Calculated properties

Li4CeCu3F12 (Im-3, no. 204) | r2SCAN+U | absorption of a small sphere in water (400 to 700 nm) 0.24 μm²/μm³ | absorption of a small sphere in water (700 to 1350 nm) 0.03 μm²/μm³
Ni2AuAl2 (P4/mbm) | DFT-r2SCAN | absorption of a small sphere in water (400 to 700 nm) 13 μm²/μm³ | absorption of a small sphere in water (700 to 1350 nm) 7.3 μm²/μm³
Ti3PtN (I4/mcm, no. 140) | DFT-r2SCAN | absorption of a small sphere in water (400 to 700 nm) 13 μm²/μm³ | absorption of a small sphere in water (700 to 1350 nm) 4.4 μm²/μm³
Y3Cu2Si3 (Cmcm, no. 63) | DFT-r2SCAN | absorption of a small sphere in water (400 to 700 nm) 19 μm²/μm³ | absorption of a small sphere in water (700 to 1350 nm) 6.7 μm²/μm³
Zr4Cu (I4/m, no. 87) | DFT-r2SCAN | absorption of a small sphere in water (400 to 700 nm) 14 μm²/μm³ | absorption of a small sphere in water (700 to 1350 nm) 4.8 μm²/μm³
Hf2Rh5AlB2 (P4/mbm) | DFT-r2SCAN | absorption of a small sphere in water (400 to 700 nm) 14 μm²/μm³ | absorption of a small sphere in water (700 to 1350 nm) 4.5 μm²/μm³
YAuIn2 (I4/mmm, no. 139) | DFT-r2SCAN | absorption of a small sphere in water (400 to 700 nm) 16 μm²/μm³ | absorption of a small sphere in water (700 to 1350 nm) 2.8 μm²/μm³
Ca2Mg5Zn2Al (P4/mbm, no. 127) | DFT-r2SCAN | absorption of a small sphere in water (400 to 700 nm) 18 μm²/μm³ | absorption of a small sphere in water (700 to 1350 nm) 2.2 μm²/μm³